Computed values

Nb4AlC2 in Cmcm, H interstitial (H(i)) by r2SCAN => binding energy of a single interstitial H atom 0.22 eV, ΔV on adding one H atom 1.7 Å3, total magnetic moment of the cell with one extra H atom relative to the pristine cell 0.00 μB